Calculated properties

ZrB$_{3}$ (No. 166) by r²SCAN → unit cell volume (hexagonal axes, 48 atoms) 444.5 Å³